First-principles data

Conduction-band electrons in wolframite-type MgMoO4 was studied in r²SCAN with spin–orbit coupling, where its highest power factor over relaxation time (300 K) equals 6.4 ×10¹⁰ W/(m K² s), its highest power factor over relaxation time (600 K) equals 17 ×10¹⁰ W/(m K² s) and its highest power factor over relaxation time (900 K) equals 25 ×10¹⁰ W/(m K² s).